Computed values

We ran HSE06 hybrid DFT on a vacant Zn site in zinc beryllium sulfide Zn3BeS4 [I-42m, No. 121] (position 2a, x/a = 0, y/b = 0, z/c = 0) (remark: further charges may be stable) and found that its transition level above valence band (+2/-1) is 0.80 eV, its transition level below conduction band (+2/-1) is 3.20 eV, its transition level above valence band (-1/-2) is 1.08 eV and its transition level below conduction band (-1/-2) is 2.92 eV.